{"formula": "Li2LaYTe4", "sg": "P2/m", "xc": "DFT (LDA)", "hole mass (harmonic mean over directions) [m_e]": 0.511}
{"formula": "CaAcAsH2", "sg": "Cmcm, orthorhombic", "xc": "r2SCAN shifted to the HSE06 gap", "refractive index at long wavelengths": 2.91, "electronic permittivity": 8.48, "refractive index at 589 nm": 3.55, "birefringence at long wavelengths": 0.138, "birefringence at 589 nm": 0.231, "onset of direct absorption at 1 per μm [eV]": 1.49}
{"formula": "RaCr(PO4)2", "sg": "C2/m, monoclinic", "xc": "r2SCAN+U", "volume [Å³/atom]": 13.7}
{"formula": "Cd4TeSe3", "sg": "I-42m", "xc": "DFT-r2SCAN", "volume [Å³/atom]": 30.4}